DFT results

Q: What does HSE06 give for a Mg-on-In substitution (Mg_In) in Ag2In2S5Zn (No. 8) (site 2a: 0.81 0 0.8)?
A: The transition level above valence band (0/-1) is 0.11 eV and the transition level below conduction band (0/-1) is 1.13 eV.

Task: estimate the r2SCAN with HSE06 band edges result for a C-on-O substitution (C_O) in BaTa2O6 (barium metatantalate) (No. 162) (remark: further charges may be stable).
Answer: transition level above valence band (+4/+2) 1.95 eV, transition level below conduction band (+4/+2) 3.98 eV, transition level above valence band (+2/+1) 2.43 eV, transition level below conduction band (+2/+1) 3.50 eV, transition level above valence band (+1/-1) 3.11 eV and transition level below conduction band (+1/-1) 2.82 eV

Q: What does r2SCAN with HSE06 band edges give for a native O interstitial (O_i) in BO12S3Y (No. 15)?
A: The transition level above valence band (-1/-2) is 3.97 eV and the transition level below conduction band (-1/-2) is 3.59 eV.

Q: What does r2SCAN with HSE06 band edges give for interstitial H (H_i) in LiTaO3 (lithium metatantalate) (No. 62)?
A: The transition level above valence band (+1/-1) is 3.74 eV and the transition level below conduction band (+1/-1) is 0.50 eV.

Q: What does r2SCAN with HSE06 band edges give for a Nb-on-Ti substitution (Nb_Ti) in perovskite calcium titanium trioxide (No. 62) (remark: further charges may be stable; By its imaginary polar vibration the perfect crystal would distort at 0 K, and these numbers are for the undistorted form)?
A: The transition level above valence band (+1/0) is 3.92 eV and the transition level below conduction band (+1/0) is 0.00 eV.

Task: estimate the r2SCAN with HSE06 band edges result for interstitial H in Ag5SbS4 (Cmc21).
Answer: transition level above valence band (+1/-1) 1.24 eV and transition level below conduction band (+1/-1) 0.32 eV

Task: estimate the HSE06 result for an Al-on-Mg substitution (Al_Mg) in MgSb2Sr2 (No. 36).
Answer: transition level above valence band (+1/0) 1.34 eV and transition level below conduction band (+1/0) 0.02 eV

Q: What does HSE06 give for Ga on Y's site in amorphous Y2O3 (mean over sites) (remark: this method failed its lab check; a learned potential made the glass)?
A: The transition level above valence band (0/-1) is 4.38 eV, the transition level below conduction band (0/-1) is 0.82 eV, the transition level above valence band (-1/-2) is 3.45 eV, the transition level below conduction band (-1/-2) is 1.75 eV, the transition level above valence band (0/-2) is 3.91 eV and the transition level below conduction band (0/-2) is 1.28 eV.

Q: What does r2SCAN+rVV10 with HSE06 band edges give for a Zn-on-In substitution (Zn_In) in In2Mg2Se5 (No. 164)?
A: The transition level above valence band (0/-1) is 0.50 eV and the transition level below conduction band (0/-1) is 0.95 eV.

Task: estimate the r2SCAN+rVV10 with HSE06 band edges result for F on Te's site in CuAlTe2 (I-42d).
Answer: transition level above valence band (+1/-1) 1.10 eV, transition level below conduction band (+1/-1) 1.16 eV, transition level above valence band (-1/-2) 1.91 eV, transition level below conduction band (-1/-2) 0.35 eV, transition level above valence band (-2/-3) 2.12 eV and transition level below conduction band (-2/-3) 0.15 eV

Q: What does r2SCAN with HSE06 band edges give for Pb on Bi's site in BiBO3 (P21/c)?
A: The transition level above valence band (+1/0) is 0.76 eV, the transition level below conduction band (+1/0) is 3.67 eV, the transition level above valence band (0/-1) is 0.85 eV and the transition level below conduction band (0/-1) is 3.58 eV.

Q: What does r2SCAN with HSE06 band edges give for In on Pt's site in PtIn6Ge2O9 (Fm-3m)?
A: The transition level above valence band (0/-1) is 1.99 eV and the transition level below conduction band (0/-1) is 0.55 eV.

Q: What does DD-RSH-CAM give for a Sn-on-Sb substitution (Sn_Sb) in stibioclaudetite (AsO3Sb) (No. 14)?
A: The transition level above valence band (+1/0) is 1.60 eV, the transition level below conduction band (+1/0) is 3.78 eV, the transition level above valence band (0/-1) is 2.30 eV and the transition level below conduction band (0/-1) is 3.08 eV.

Q: What does r2SCAN with HSE06 band edges give for Cl on S's site in pyrite-type RuS2 (Pa-3)?
A: The transition level above valence band (+1/0) is 1.43 eV and the transition level below conduction band (+1/0) is 0.30 eV.

Task: estimate the HSE06 result for a native Na interstitial (Na_i) in AgNa3O2 (No. 72).
Answer: transition level above valence band (+1/0) 2.08 eV and transition level below conduction band (+1/0) 0.20 eV

Q: What does DD-RSH-CAM give for W on Ta's site in monoclinic RbTaO3 (C2/m) (site 4i at 0.26 0 0.7)?
A: The transition level above valence band (+1/0) is 4.55 eV, the transition level below conduction band (+1/0) is 2.44 eV, the transition level above valence band (0/-1) is 6.21 eV and the transition level below conduction band (0/-1) is 0.78 eV.